HISS gives Ta3W2Nb (space group Cmm2) a unit cell volume of 206.0 Å³ and a number of atoms in the cell of 12.

r2SCAN gives Sc6SiP2S3 (space group C2/m) a unit cell volume (24 atoms) of 446.6 Å³.

PET-MAD-S 1.6 (machine-learned potential) predicts that KWN2F (space group P4/mmm) has a conventional cell volume (Z = 1) of 65.87 Å³ and a volume per atom of 13.17 Å³.

SCAN gives TiNi2Si (space group P63/mmc) a volume of the unit cell (Z = 2) of 97.59 Å³ and a volume per atom of 12.20 Å³.

PET-OMat-S (machine-learned potential) gives Cd2Hg4S5Te (space group P3) a unit cell volume (Z = 1) of 338.5 Å³.

r2SCAN gives LiMn2N3 (space group Cmc21) a unit cell volume of 260.4 Å³ and a number of atoms in the cell of 24.

HSE06 gives CdZnTe2 (space group Aem2) a conventional cell volume of 1024 Å³ and a number of formula units Z of 8.

r2SCAN predicts that Ba3Cu2PuO9 (space group C2/m) has a unit cell volume of 414.6 Å³ and a number of formula units Z of 2.

r2SCAN predicts that Th2Se3 (space group Pnma) has a unit cell volume of 535.2 Å³, a number of atoms in the cell of 20 and a volume per atom of 26.76 Å³.

PBEsol predicts that Zr3Cu4SiGe (space group P-6) has a unit-cell volume (9 atoms) of 137.8 Å³.

SCAN predicts that Hf3TaN4 (space group P4/mmm) has a cell volume (Z = 1) of 89.06 Å³.

HSE06 predicts that Au8Ag (space group I4/mmm) has a cell volume V (18 atoms) of 318.9 Å³.

OFR2 gives FeCu (space group P4/mmm) a cell volume V of 22.92 Å³ and a number of formula units Z of 1.

r2SCAN gives Mg6VO8 (space group Fm-3m) a volume of the conventional unit cell of 592.2 Å³ and a number of atoms in the cell of 60.

r2SCAN+rVV10 predicts that Ca3SiBr2 (space group I4/mmm) has a unit-cell volume (Z = 2) of 334.9 Å³.

r2SCAN predicts that MnRu6Si5 (space group P-3m1) has a cell volume (12 atoms) of 150.1 Å³ and a volume per atom of 12.51 Å³.

r2SCAN+rVV10 gives Ca8Bi5As (space group I-4) a unit-cell volume of 851.8 Å³, a number of atoms in the cell of 28 and a volume per atom of 30.42 Å³.

r2SCAN gives Ba2GdNbO6 (space group Fm-3m) a cell volume V (Z = 4) of 618.8 Å³ and a volume per atom of 15.47 Å³.

r2SCAN predicts that In3AlN2Sb2 (space group Cmm2) has a volume of the unit cell of 354.9 Å³ and a number of formula units Z of 2.

r2SCAN predicts that IrGe2 (space group Fm-3m) has a cell volume V (Z = 4) of 207.2 Å³ and a volume per atom of 17.27 Å³.

r2SCAN gives EuIn2 (space group P63/mmc) a volume of the conventional unit cell (6 atoms) of 169.0 Å³ and a volume per atom of 28.16 Å³.

r2SCAN gives HfZrAu2 (space group P4mm) a unit cell volume of 78.40 Å³, a number of formula units Z of 1 and a volume per atom of 19.60 Å³.

r2SCAN gives AgVB2O6 (space group Cmc21) a unit cell volume of 504.4 Å³ and a number of atoms in the cell of 40.

r2SCAN predicts that Sr3Ta2O8 (space group R-3m) has a unit cell volume (hexagonal axes, 39 atoms) of 617.0 Å³ and a volume per atom of 15.82 Å³.

r2SCAN+rVV10 predicts that 2H-WTe2 (space group P63/mmc) has a conventional cell volume (Z = 2) of 154.1 Å³.

r2SCAN predicts that Ir4GeSi3 (space group Pm) has a volume of the conventional unit cell (8 atoms) of 116.2 Å³.

r2SCAN+rVV10 predicts that NaCaSb (space group P-62m) has a volume of the unit cell (9 atoms) of 256.8 Å³ and a volume per atom of 28.53 Å³.

r2SCAN predicts that Cu2Si2As3P (space group Cmm2) has a volume of the unit cell (16 atoms) of 310.9 Å³ and a volume per atom of 19.43 Å³.

r2SCAN gives CuGaS2 (space group R-3m) a cell volume V (hexagonal axes) of 230.9 Å³ and a number of formula units Z of 3.

r2SCAN predicts that cubic perovskite LaGaO3 has a conventional cell volume of 58.52 Å³ and a number of atoms in the cell of 5.

N12 predicts that La2O2ClI (space group P4mm) has a volume of the unit cell of 138.2 Å³ and a number of atoms in the cell of 6.

HSE06 predicts that Mg3Ta2O8 (space group C2/c) has a volume of the conventional unit cell (52 atoms) of 642.2 Å³.